First-principles data

[r2SCAN+SOC] intermetallic CaIrSn3 (I4mm): conventional cell volume (10 atoms) = 251.4 Å³, volume per atom = 25.14 Å³
[PBE+D3] Ce7Ni3 (P63mc) (remark: it relaxed far from the starting structure): conventional cell volume = 445.0 Å³, number of formula units Z = 2, volume per atom = 22.25 Å³